Calculations on calcium silicon nitride (I4̄2d) with PBEsol+D3(BJ) yield a unit cell volume of 186.2 Å³ and a number of atoms in the cell of 16. With MS-PBEl, we obtain for InAg6Al (P4/mmm) a unit cell volume of 138.9 Å³ and a number of formula units Z of 1. With MACE-MPA-0 (machine-learned potential), we obtain for Al₂ScInN₄ (P2/m) a unit cell volume of 82.88 Å³ and a number of formula units Z of 1. Calculations on CoSnSb₂ (R3m) with GGA-PBEsol yield a unit cell volume (hexagonal axes, 12 atoms) of 329.5 Å³.